Crystal	Space group	Functional	Result
La<sub>3</sub>AuSiS<sub>7</sub>	P6<sub>3</sub>	r²SCAN	5d-projected electron count per La site in the occupied bands 1.7; 4f-projected electron count per La site in the occupied bands 0.2; lanthanum 4f band centre (filled states only, valence band top at zero) -1.52 eV; 5d-projected electron count per Au site in the occupied bands 9.5; gold 5d band centre (filled states only, valence band top at zero) -3.51 eV; 3p-projected electron count per Si site in the occupied bands 2.2
Sc<sub>2</sub>MnRu<sub>5</sub>Si<sub>2</sub>	P4/mbm	r²SCAN	3d-projected electron count per Sc site in the occupied bands 1.7; band center ε_3d − E<sub>F</sub> of occupied Sc states -2.10 eV; 3d-projected electron count per Mn site in the occupied bands 5.5; band center ε_3d − E<sub>F</sub> of occupied Mn states -2.61 eV; 4d-projected electron count per Ru site in the occupied bands 7.5; band center ε_4d − E<sub>F</sub> of occupied Ru states -2.39 eV
C<sub>6</sub>H<sub>7</sub>Br<sub>2</sub>NO	P2<sub>1</sub>/c	r2SCAN+rVV10	2p-projected electron count per C site in the occupied bands 2.6; carbon 2p band centre (filled states only, valence band top at zero) -4.55 eV; 1s-projected electron count per H site in the occupied bands 0.6; hydrogen 1s band centre (filled states only, valence band top at zero) -5.08 eV; 2p-projected electron count per O site in the occupied bands 4.7; oxygen 2p band centre (filled states only, valence band top at zero) -3.64 eV
C<sub>20</sub>H<sub>18</sub>N<sub>4</sub>	P-1	r2SCAN+rVV10	2p-projected electron count per C site in the occupied bands 2.8; carbon 2p band centre (filled states only, valence band top at zero) -5.37 eV; 1s-projected electron count per H site in the occupied bands 0.7; hydrogen 1s band centre (filled states only, valence band top at zero) -6.06 eV; 2p-projected electron count per N site in the occupied bands 3.5; nitrogen 2p band centre (filled states only, valence band top at zero) -3.94 eV
V<sub>12</sub>Sn<sub>3</sub>Ge	Pmmm	r²SCAN	4s-projected electron count per Ge site in the occupied bands 1.4; band center ε_4s − E<sub>F</sub> of occupied Ge states -9.51 eV; 4p-projected electron count per Ge site in the occupied bands 3.3; band center ε_4p − E<sub>F</sub> of occupied Ge states -3.58 eV
ErCo2B2	I4/mmm	r²SCAN	5d-projected electron count per Er site in the occupied bands 2.1; band center ε_5d − E<sub>F</sub> of occupied Er states -3.46 eV; 3d-projected electron count per Co site in the occupied bands 7.8; band center ε_3d − E<sub>F</sub> of occupied Co states -2.41 eV; 2p-projected electron count per B site in the occupied bands 2.6; band center ε_2p − E<sub>F</sub> of occupied B states -3.59 eV
Sc4Mo2Zn3C3	C2/c	r²SCAN	2p-projected electron count per C site in the occupied bands 3.3; band center ε_2p − E<sub>F</sub> of occupied C states -3.47 eV
SrLaPdAg	Amm2	r²SCAN	4d-projected electron count per Ag site in the occupied bands 9.8; band center ε_4d − E<sub>F</sub> of occupied Ag states -5.27 eV
Ba<sub>5</sub>Te<sub>4</sub>I	Immm	r2SCAN+rVV10	5p-projected electron count per Ba site in the occupied bands 6.0; band center ε_5p − E<sub>F</sub> of occupied Ba states -14.90 eV; 5s-projected electron count per Te site in the occupied bands 1.8; band center ε_5s − E<sub>F</sub> of occupied Te states -11.63 eV; 5p-projected electron count per Te site in the occupied bands 5.4; band center ε_5p − E<sub>F</sub> of occupied Te states -3.33 eV
CaRh<sub>2</sub>Ga<sub>2</sub>	P4/mbm	r²SCAN	4d-projected electron count per Rh site in the occupied bands 8.5; band center ε_4d − E<sub>F</sub> of occupied Rh states -2.55 eV; 4s-projected electron count per Ga site in the occupied bands 1.1; band center ε_4s − E<sub>F</sub> of occupied Ga states -7.27 eV; 4p-projected electron count per Ga site in the occupied bands 2.2; band center ε_4p − E<sub>F</sub> of occupied Ga states -3.64 eV
YNi	Cmcm	r²SCAN	4d-projected electron count per Y site in the occupied bands 2.1; band center ε_4d − E<sub>F</sub> of occupied Y states -2.00 eV; 3d-projected electron count per Ni site in the occupied bands 8.9; band center ε_3d − E<sub>F</sub> of occupied Ni states -1.85 eV
Ca2Mg5Ag4	Fmmm	r²SCAN	4d-projected electron count per Ag site in the occupied bands 9.9; band center ε_4d − E<sub>F</sub> of occupied Ag states -5.14 eV
Ba<sub>13</sub>Bi<sub>11</sub>O<sub>36</sub>	P-1	r²SCAN	2p-projected electron count per O site in the occupied bands 5.1; band center ε_2p − E<sub>F</sub> of occupied O states -2.69 eV
Mn<sub>2</sub>Fe<sub>3</sub>Sn(PO<sub>4</sub>)<sub>6</sub>	P1	r2SCAN+U	5p-projected electron count per Sn site in the occupied bands 0.9; band center ε_5p − E<sub>F</sub> of occupied Sn states -6.50 eV; 3p-projected electron count per P site in the occupied bands 1.0; band center ε_3p − E<sub>F</sub> of occupied P states -5.63 eV; 2p-projected electron count per O site in the occupied bands 5.1; band center ε_2p − E<sub>F</sub> of occupied O states -3.44 eV
Pt<sub>3</sub>Al<sub>5</sub>Si	C2/c	r²SCAN	5d-projected electron count per Pt site in the occupied bands 9.0; band center ε_5d − E<sub>F</sub> of occupied Pt states -4.56 eV; 3p-projected electron count per Al site in the occupied bands 2.0; band center ε_3p − E<sub>F</sub> of occupied Al states -4.01 eV; 3p-projected electron count per Si site in the occupied bands 2.7; band center ε_3p − E<sub>F</sub> of occupied Si states -3.97 eV
Na2CeGeTe4	P2/m	r2SCAN+rVV10	5s-projected electron count per Te site in the occupied bands 1.7; tellurium 5s band centre (filled states only, valence band top at zero) -10.37 eV; 5p-projected electron count per Te site in the occupied bands 4.6; tellurium 5p band centre (filled states only, valence band top at zero) -1.79 eV